Hf3B2N2 (R-3m, rhombohedral)
functional: DFT (PBE)
conventional cell volume (hexagonal axes): 231.4 Å³
number of formula units Z: 3